[r²SCAN] tetragonal Ti8GaN4 (space group I4/m): ⟨V_Bader⟩(Ga) = 23.9 Å^3, ⟨V_Bader⟩(Ti) = 11.6 Å^3, ⟨V_Bader⟩(N) = 11.3 Å^3
[r2SCAN+rVV10] rhombohedral SnCdK2Cl6 (space group R3): ⟨V_Bader⟩(K) = 22.9 Å^3, ⟨V_Bader⟩(Cd) = 15.9 Å^3, ⟨V_Bader⟩(Sn) = 21.6 Å^3, ⟨V_Bader⟩(Cl) = 34.1 Å^3